crystal, space group, case, functional, result
Hf2Nb7C6, P1, -, DFT-r2SCAN, lattice constant a 5.521 Å; lattice constant b 5.524 Å; lattice constant c 7.784 Å; density 8.971 g/cm³; mean distance to the nearest neighbour 2.192 Å
BaVSn2F8, P-1, -, DFT-r2SCAN, lattice constant a 4.909 Å; lattice constant b 5.522 Å; lattice constant c 7.268 Å; density 4.907 g/cm³; mean distance to the nearest neighbour 2.143 Å; shortest distance between two atoms 2.071 Å
orthorhombic GaAl₂N₃, Immm, +1.5% biaxial strain in the (010) plane, DFT-r2SCAN, lattice constant a 2.943 Å; lattice constant b 4.051 Å; lattice constant c 8.836 Å; density 5.224 g/cm³; mean distance to the nearest neighbour 2.026 Å; shortest distance from Ga to its first shell of neighbours 2.025 Å
tetragonal YMnCrSi₂, I-4m2, -, DFT-PBEsol, lattice constant a 3.867 Å; lattice constant c 10.36 Å
hexagonal ordered Hg₀.₅Zn₀.₅Te, P6₃mc, "Ga atom occupying a Zn lattice site, 1 in 8", DFT-r2SCAN, lattice constant a 4.506 Å; change in volume per atom 1.216 %
monoclinic NaCeP₂Se₆, P2₁/c, -, revTPSS, lattice constant a 12.242 Å; lattice constant b 7.750 Å; lattice constant c 11.701 Å; cell angle β 112.25 degrees
IrSCl, P3m1, -, HSE06+D3, lattice constant a 3.457 Å; lattice constant c 5.717 Å; density 7.291 g/cm³; mean distance to the nearest neighbour 2.362 Å; mean distance from S to its 3 nearest neighbours 2.305 Å
Ca3CdO4, Pmmm, -, DFT-HSE06, lattice constant a 3.391 Å; lattice constant b 4.787 Å; lattice constant c 6.739 Å; density 4.503 g/cm³; mean distance to the nearest neighbour 2.383 Å
tetragonal FeCuC₅N₆O, I4mm, +1.6% biaxial strain in the (110) plane, DFT-r2SCAN, lattice constant a 7.126 Å; lattice constant c 11.07 Å; density 1.652 g/cm³; mean distance to the nearest neighbour 1.249 Å; shortest distance from Fe to its first shell of neighbours 1.651 Å; longest distance from Fe to its first shell of neighbours 1.651 Å
Ti2V2CN3, Cmmm, +3.6% uniaxial strain along [001], DFT-r2SCAN, lattice constant a 5.878 Å; lattice constant b 8.325 Å; lattice constant c 3.073 Å; density 5.558 g/cm³; mean distance to the nearest neighbour 2.057 Å; shortest distance from Ti to its first shell of neighbours 2.061 Å
monoclinic In₂Ti₂O₇, C2/m, -, DFT-HSE06, lattice constant a 6.466 Å; lattice constant b 9.074 Å; lattice constant c 5.202 Å; density 4.844 g/cm³; mean distance to the nearest neighbour 1.876 Å; β of the conventional cell 100.8 °
monoclinic Pt₃Ag₇, C2/m, +0.75% biaxial strain in the (001) plane, DFT-r2SCAN, lattice constant a 14.66 Å; lattice constant b 4.089 Å; lattice constant c 5.682 Å; density 13.38 g/cm³; mean distance to the nearest neighbour 2.830 Å; shortest distance from Pt to its first shell of neighbours 2.818 Å